Calculated properties

crystal; symmetry; theory; result
CuAu-ordered Ga2SbAs; P-4m2; PBE; "unit cell volume (4 atoms) 107.3 Å³; volume per atom 26.82 Å³"
Ti2Pd; Fmmm; optB88-vdW; "cell volume V 193.0 Å³; number of atoms in the cell 12"
C11H11BrN2O2; P21; r2SCAN+rVV10; "unit cell volume 516.8 Å³; number of atoms in the cell 54"
Pd10TaZr; C2/m; PBEsol; "volume of the unit cell 362.1 Å³; number of formula units Z 2"